compound & symmetry & case & theory & remark & result \\
\hline
1L PtSe$_2$/Nb$_2$CS$_2$ & - & - & r²SCAN+rVV10 & - & unrelaxed work of separation 0.306 J/m²; spacing 3.262 Å; work function of the contact 5.754 eV; change of vacuum level on adding the sheet -0.285 eV \\
Ag2 Ba1 S1 Se3 Si1 & P1 & - & DFT-r2SCAN & signs depend on the cell's orientation & second-harmonic coefficient (d33) 1.05 pm/V; second-harmonic coefficient (d16) -0.99 pm/V; second-harmonic coefficient (d32) 0.74 pm/V; second-harmonic coefficient (d14) -0.03 pm/V \\
KH (100)/Si (110), coincidence cell 4 & - & - & r²SCAN+rVV10 & - & work of separation 0.643 J/m²; shortest distance across 1.53 Å; interface dipole -1.88 eV \\
Fe1 Pt1 V1 & Cmcm & - & DFT-r2SCAN & - & resistivity times mean free path along worst axis 68.9 ×10⁻¹⁶ Ω m² \\
Cu1 Mn2 Se4 Sr1 & Cmcm & - & DFT-r2SCAN & - & volume 22 Å³ per atom \\
Au1 Ba1 Sb1 Sr1 & P4/nmm & carriers: holes & a thermal average over PBEsol's bands (fitted to HSE06's, with spin-orbit coupling) & - & holes' conductivity mass on HSE06's bands 0.367 mₑ \\
a-Hf$_{16.67}$Si$_{16.67}$O$_{66.67}$ & - & C$_\text{i}$, arithmetic mean over sites & DFT-HSE06 & this method failed its lab check; a learned potential made the glass & transition level above valence band (+3/+2) 0.72 eV; transition level below conduction band (+3/+2) 5.22 eV; transition level above valence band (+2/+1) 3.66 eV; transition level below conduction band (+2/+1) 2.28 eV; transition level above valence band (+1/0) 2.90 eV; transition level below conduction band (+1/0) 3.04 eV \\
Cd1 Cl6 Tl1 Tm1 & P$\bar{3}$1c & - & r²SCAN+rVV10 & - & mean Bader charge (Tl) 0.80 e; mean Bader charge (Tm) 2.14 e; mean Bader charge (Cd) 1.24 e; mean Bader charge (Cl) -0.69 e \\
Co2 Fe1 Ni1 S6 & R3 & uniaxially strained by +0.75% along [0001] & DFT-PBEsol & - & density of states within about 0.2 eV of the Fermi level 0.440 states/eV per atom; energy relative to the unstrained cell 0.225 meV/atom; uniaxial stress, positive in tension 0.871 GPa \\
Co1 Ir3 Ni1 Pt1 & Pm & superlattice with 1/1 periodicity & DFT-HSE06 & doubtful: the cells may be in different spin or electronic states, so their differences needn't come from the stated change & net moment 0.6 μB per atom \\
cubic ZnSe & - & Cl$_\text{Se}$-Vac$_\text{Se}$ complex & DFT-r2SCAN & the host may rearrange around Cl_Se–v_Se(+1); the host may rearrange around Cl_Se–v_Se(-1) & transition level above valence band (+1/-1) 1.58 eV \\
Ba1 Ca1 O6 Sr1 Te1 & Cm & - & DFT-r2SCAN & - & calculated smallest direct gap 4.263 eV \\